Computed values

zincblende MgTe by a model fitted to full electron-phonon transport (PBEsol, on bands fitted to HSE06's, with spin-orbit coupling) → best power factor with holes, as a mean over directions, by a model fitted to full matrix elements 7.1 μW/(cm K²)